* wolframite NiWO4: HSE shortest O nearest-neighbour distance 1.796 Å, longest O–X distance (X = first-shell neighbor) 2.113 Å